Computed values

## orthorhombic BaMgZn2 [Amm2, no. 38]
optPBE-vdW results
density of states within about 0.2 eV of the Fermi level: 0.658 states/eV per atom
mean Fermi velocity: 4.713 10⁵ m/s

## amorphous In23.7Zn15.1Al4.3O57
r²SCAN+rVV10 results
remark: a learned potential made the glass
density: 6.13 g/cm³

## triclinic TlWF6 [P-1, no. 2]
hybrid DFT (HSE06) results
computed least direct gap: 2.04 eV

## C8H13ClN2O4Pd [P21/m]
r²SCAN+rVV10 results
electrons per atom (filled shells, N 2p): 3.6
band centre from the valence band top (filled shells, N 2p): -4.15 eV
electrons per atom (filled shells, H 1s): 0.6
band centre from the valence band top (filled shells, H 1s): -5.14 eV
electrons per atom (filled shells, Pd 4d): 8.9
band centre from the valence band top (filled shells, Pd 4d): -1.01 eV

## tetragonal LiSr2CoN2 [P42/mnm, no. 136]
DFT (r2SCAN) results
shear modulus: 34.1 GPa
Young's modulus: 88.0 GPa
Poisson ratio: 0.29
density: 4.21 g/cm³
hydrostatic bulk modulus: 69.8 GPa
universal anisotropy index: 0.43

## rhombohedral La2MgGeO6 (11-20) [R-3, no. 148], terminated by O over O and O, from the bulk band edges
hybrid DFT (HSE06) results
surface ionization energy: 7.4 eV

## orthorhombic Y2B4C [Immm, no. 71]
DFT (r2SCAN) results
permittivity at 633 nm (ε1): -1.2
permittivity at 633 nm (ε2): 11

## monoclinic La2GaSn [P21/m, no. 11]
DFT (r2SCAN) results
sizes of spin moments (with spin-orbit coupling, La): 0.17 μB
net spin moment (with spin-orbit coupling): 0.97 μB per formula unit

## cubic ZnS (110) with a cubic GeTe (100) overlayer
r²SCAN+rVV10 with HSE06 band edges results
valence offset (film less substrate): 1.89 eV
conduction offset (film less substrate): -1.23 eV

## trigonal CsCr(PO4)2 [P-3, no. 147]
r²SCAN+U results
volume: 15 Å³/atom

## rhombohedral Li2HgMnCl6 [R3, no. 146]
hybrid DFT (HSE06) results
computed least direct gap: 3.24 eV
computed band gap with spin-orbit coupling: 3.23 eV

## Ta4Ru2N [Fd-3m]
DFT (r2SCAN) results
absorption of a small sphere in water (400 to 700 nm): 12 μm²/μm³
absorption of a small sphere in water (700 to 1350 nm): 3.9 μm²/μm³

## monoclinic lithium triniobate [C2/c, no. 15]
DFT (r2SCAN) results
elastic constant (C44): 59.2 GPa
elastic constant (C55): 71.7 GPa
elastic constant (C66): 52.2 GPa
elastic constant (C15): 11.6 GPa
elastic constant (C25): 10.8 GPa
elastic constant (C35): 12.0 GPa

## tetragonal MgMo2Si2 [P4/mbm, no. 127]
DFT (r2SCAN) results
energy of formation: -0.3 eV/atom

## ZrMo2 on Ge(001)
DFT (r2SCAN) results
interface energy: 0.00 J/m²

## monoclinic Cs2PaBr2Cl4 [C2/m, no. 12]
r²SCAN+rVV10 results
volume: 34 Å³/atom

## monoclinic ZnInGaTe2S2 [C2, no. 5]
r²SCAN+rVV10 results
computed least direct gap with spin-orbit coupling: 1.28 eV

## rhombohedral Co4Ag3 [R-3m, no. 166], -1.5% uniaxial strain along [11-20]
DFT-PBEsol results
computed band gap: 0.0 eV

## monoclinic BiPtF7 [P21/c, no. 14]
DFT (r2SCAN) results
bulk modulus: 48 GPa

## trigonal HgAlSCl [P3m1, no. 156]
OFR2 results
computed band gap: 1.8 eV

## rhombohedral Tl4UPu3S8 [R-3m, no. 166]
r²SCAN+rVV10 results
sizes of spin moments (with spin-orbit coupling, U): 2.26 μB
sizes of spin moments (with spin-orbit coupling, Pu): 4.61 μB
net spin moment (with spin-orbit coupling): 17.40 μB per formula unit

## orthorhombic LaIrIn [Pnma, no. 62]
DFT (r2SCAN) results
quadrupole coupling size (In): 161 MHz
highest NQR line (In): 26.5 MHz

## monoclinic YHfRh [C2/m, no. 12]
DFT (r2SCAN) results
mean Bader charge (Y): 1.47 e
mean Bader charge (Hf): 0.72 e
mean Bader charge (Rh): -2.19 e

## rhombohedral CaMo6S8 (10-11) [R-3, no. 148], terminated by S over MoS
DFT (r2SCAN) results
work function: 5.4 eV

## Pb2YNpO6 [P21/c]
r²SCAN+U results
field gradient Vzz (Pb): -14.1 ×10²¹ V/m²
field gradient's asymmetry (Pb): 0.50
field gradient Vzz (Y): -7.26 ×10²¹ V/m²
field gradient's asymmetry (Y): 0.91

## monoclinic KAgHfTe2Se [P21/m, no. 11], Te antisite on the Se site (TeSe), in the growth that favours it most
r²SCAN+rVV10 with HSE06 band edges results
formation energy with Fermi level in mid gap: 0.19 eV

## Ir3Y deposited on a-Al2O3
r²SCAN with HSE06 band edges results
remark: a learned potential made the glass; doubtful
hole barrier: 4.244 eV

## tetragonal AuAg2 [I41/amd, no. 141]
r²SCAN+SOC results
density of states within about 0.4 eV of the Fermi level: 0.289 states/eV per atom

## NbAu2 (10-10) grown on GdAlO3 (110)
r²SCAN+rVV10 results
remark: this method failed a lab check: work of separation
work of separation: 2.64 J/m²

## monoclinic silver metaantimonate [C2/m, no. 12]
DFT (r2SCAN) results
mean electron mass: 0.29 m_e

## tetragonal Ba2Ag3AuZn4 [P-4m2, no. 115]
DFT (r2SCAN) results
interband ε2 (0.5 eV): 69
interband ε2 (0.75 eV): 44
interband ε2 (1 eV): 34
interband ε2 (1.25 eV): 30
interband ε2 (1.5 eV): 22
interband ε2 (2 eV): 18

## triclinic AuIrF6 [P-1, no. 2]
r²SCAN+rVV10 results
energy above hull: 41 meV/atom
cohesive energy: 3.49 eV/atom
density: 7.67 g/cm³
formation energy with spin-orbit coupling: -1.417 eV/atom